## Pd5Pt5Cu2 (space group C2/m)
r2SCAN meta-GGA results
permittivity at 633 nm (ε1): -19
permittivity at 633 nm (ε2): 21

## tetragonal In1 Mg4 Sn1 (space group P4/mmm)
r2SCAN meta-GGA results
permittivity at 633 nm (ε1): 24
permittivity at 633 nm (ε2): 5.9